SevenNet-0+D3(BJ) (machine-learned potential) run on K2ScSbTe2S2 in P2/m (remark: doubtful: the cell and its end members may not have kept one structure) finished: mixing enthalpy with respect to P2/m K2ScSbTe4 and P2/m K2ScSbS4 = 81.84 meV atom⁻¹